Ag (space group Fm-3m) by PBE+D3(BJ) → unit-cell volume (4 atoms) 68.36 Å³
CoCu2SiTe4 (space group I-42m) by DFT (PBE) (remark: not the ground state) → cell volume V (16 atoms) 420.4 Å³
Ti4NbTaHf2O16 (space group Imm2) by MACE-MPA-0 (machine-learned potential) → cell volume V 559.7 Å³, number of atoms in the cell 48
GaAl3In2N2As4 (space group P1) by DFT (PBEsol) → unit cell volume 234.1 Å³, number of formula units Z 1
Sn3Ge (space group P-4m2) by r2SCAN+rVV10 → unit cell volume (4 atoms) 126.4 Å³, volume per atom 31.59 Å³
Ru4PtPd4Co4 (space group I4/m) by DFT (PBEsol) → conventional cell volume (Z = 2) 338.8 Å³, volume per atom 13.03 Å³
CuLaH6 (space group R-3m) by DFT (r2SCAN) → volume of the conventional unit cell (hexagonal axes) 222.5 Å³, number of formula units Z 3
VHf2SeS5 (space group Cm) by rVV10 → conventional cell volume 391.3 Å³, number of formula units Z 2
TlNaS2 (space group Pna2_1) by DFT (r2SCAN) → unit cell volume (16 atoms) 453.1 Å³, volume per atom 28.32 Å³
WUKO6 (space group Imma) by r2SCAN+U → unit cell volume (Z = 4) 622.4 Å³
Cd3ZnTe2Se2 (space group Fmm2) by PET-MAD-S 1.6 (machine-learned potential) → unit cell volume 967.4 Å³, number of formula units Z 4, volume per atom 30.23 Å³
Ti2TaPtC2Bi (space group P2/m) by DFT (r2SCAN) → conventional cell volume 208.3 Å³, number of atoms in the cell 14
AlGa2As3 (space group Cmc2_1) by HSEsol → unit cell volume (24 atoms) 536.9 Å³, volume per atom 22.37 Å³
AlZn3Na2 (space group R-3m) by DFT (r2SCAN) → volume of the conventional unit cell (hexagonal axes, Z = 3) 335.3 Å³, volume per atom 18.63 Å³
Zn3CdTeSe3 (space group Pm) by DFT (r2SCAN) → cell volume V 204.5 Å³, number of formula units Z 1, volume per atom 25.56 Å³
D019 PtCo3 (space group P6_3/mmc) by DFT (PBEsol) → cell volume 93.52 Å³, number of atoms in the cell 8, volume per atom 11.69 Å³
AlGa3Mn4 (space group Pmmm) by DFT (PBEsol) → unit cell volume 102.0 Å³, number of formula units Z 1
In2BiYO6 (space group P-6m2) by DFT (r2SCAN) → unit cell volume 294.6 Å³, number of formula units Z 2, volume per atom 14.73 Å³
NbSe2 (space group I41/a) by MACE-MPA-0 (machine-learned potential) (remark: doubtful) → unit cell volume (Z = 16) 1143 Å³
GaBP2 (space group Cm) by DFT (r2SCAN) → unit cell volume (16 atoms) 250.4 Å³, volume per atom 15.65 Å³
HfZr3 (space group Pmm2) by SOGGA → volume of the unit cell 88.62 Å³, number of formula units Z 1
Rb2Sb2SSe3 (space group P1) by MACE-MPA-0 (machine-learned potential) → unit cell volume 303.3 Å³, number of formula units Z 1
MgCd2Zn2O5 (space group R3m) by DFT (PBEsol) → unit-cell volume (hexagonal axes) 401.7 Å³, number of formula units Z 3
Hg2Ag4CaSr5 (space group C2/m) by DFT (r2SCAN) → unit cell volume 704.5 Å³, number of formula units Z 2, volume per atom 29.35 Å³
cubic rubidium fluosilicate (space group Fm-3m) by hybrid DFT (HSE06) → cell volume V 625.3 Å³, number of atoms in the cell 36
GaCa6GeN2 (space group Fm-3m) by DFT (PBEsol) → unit cell volume (40 atoms) 874.8 Å³
Al5GaZn4Se12 (space group P1) by DFT (r2SCAN) → unit cell volume 550.2 Å³, number of atoms in the cell 22
BiSrKBr6 (space group P312) by hybrid DFT (HSE06) → cell volume V (Z = 1) 366.7 Å³, volume per atom 40.74 Å³
PdNaKF6 (space group P312) by DFT (r2SCAN) → volume of the unit cell 150.7 Å³, number of formula units Z 1
double perovskite Ba2YBiO6 (space group Fm-3m) by DFT (PBE) → volume of the unit cell 653.2 Å³, number of atoms in the cell 40, volume per atom 16.33 Å³
Ga6CuMg2 (space group C2/m) by DFT (r2SCAN) → conventional cell volume (18 atoms) 312.5 Å³
Sn2V3TiGe2 (space group P3m1) by DFT (LDA) → cell volume (Z = 1) 134.4 Å³